Computed values

We ran r2SCAN+rVV10 with HSE06 band edges on MgAl2Se4(0001) with a rhombohedral indium monoselenide (0001) overlayer and found that its VBO (film relative to the substrate) is -0.200 eV and its CBO (film relative to the substrate) is -1.03 eV. We ran DFT-r2SCAN on V2Pt9Ag in P4/mmm and found that its calculated E_gap is 0.00 eV. When the yttrium zinc platinum oxide Y2ZnPtO6 in No. 14 is calculated with DFT-r2SCAN, the volume per atom is 11.6 Å^3/atom. We ran DFT-HSE06 on Al(H2PO4)3 in No. 161 and found that its calculated smallest direct gap is 7.62 eV. We ran DFT-r2SCAN on amorphous La43Al22Hf18Zr17 oxynitride with 46% N (remark: a learned potential made the glass) and found that its static relative permittivity is 22.944. When the cesium manganese palladium bromide CsMn2PdBr8 in No. 2 is calculated with r2SCAN+U+rVV10, the minimum Mn–Br interatomic distance is 2.44 angstrom, the minimum Pd–Br interatomic distance is 2.49 angstrom and the minimum Cs–Br interatomic distance is 3.73 angstrom. We ran DFT-HSE06 on the (10-11) surface of intermetallic Ta2Nb5 in No. 166 (d_slab = 7.9 Å) (remark: doubtful: it includes the strain energy of another functional's geometry) and found that its surface energy is 2.66 J/m². We ran DFT-r2SCAN on the titanium germanide Ti2Ge3 in No. 64 and found that its √⟨v_F²⟩ is 2.97 10⁵ m/s, its plasma frequency ωp along a is 2.49 eV, its ωp (E ∥ b) is 1.62 eV and its c-axis plasma frequency is 2.98 eV. When CsGdCdSe3 (Cmcm) is measured, the band gap is 2.54 eV (single crystal, (001) face). When the cesium gadolinium cadmium selenide CsGdCdSe3 in No. 63 (at the r2SCAN+rVV10 geometry) is calculated with CAM-B3LYP, the calculated smallest direct gap is 5.70 eV. We ran DFT-r2SCAN on luzonite-type InGa3P4 in No. 215 and found that its mean longitudinal optical phonon energy is 46 meV. We ran r2SCAN+rVV10 on the mercury cadmium sulfide HgCd2S3 in No. 36 (at T = 300 K) and found that its phonon frequency at 50% of cumulative κ_lat (grain size 100 nm) is 48 cm⁻¹ and its phonon frequency at 90% of cumulative κ_lat (grain size 100 nm) is 107 cm⁻¹. When K on Ba's site in Ba6Te3SeS2 in C2/m (site 8j at 0.25 0.33 0.73) is calculated with r2SCAN+rVV10 with HSE06 band edges (remark: further charges may be stable), the emission bandwidth at 300 K for electron capture by a center of charge 0 is 0.31 eV.